Simulation summary

- Rh6VO4(PO4)5 (C2): r2SCAN meta-GGA ⟨ħω_LO⟩ 82 meV, electronic dielectric constant used for the polaron calculation 5.05, static dielectric constant used in the polaron calculation 7.4